Simulation summary

When the (132) surface of MgZn2S3 (Imm2) (ending in MgZn2S3 over MgZn2S3, from the bulk band edges) is calculated with r2SCAN, the surface electron affinity is 3.4 eV.

We ran r2SCAN+rVV10 on monoclinic Ba2CaGa2As4 (C2/m, no. 12) and found that its electric field gradient Vzz at Ba is -2.40 ×10²¹ V/m², its asymmetry parameter η of the Ba EFG tensor is 0.46, its magnitude of the Ba quadrupole coupling constant is 13.7 MHz, its highest-frequency Ba NQR line is 7.09 MHz, its electric field gradient Vzz at Ca is 3.81 ×10²¹ V/m² and its asymmetry parameter η of the Ca EFG tensor is 0.03.

We ran LDA on a (11-20)-oriented rhombohedral Mo2AlC surface (R3m, no. 160) (film 9.0 angstroms in thickness) and found that its density of states N(E) averaged over approximately EF ± 0.2 eV is 0.773 states/eV per atom.

When tetragonal KCuF3 (I4/mcm, no. 140) is calculated with RPBE, the ΔEf is -2.0 eV per atom.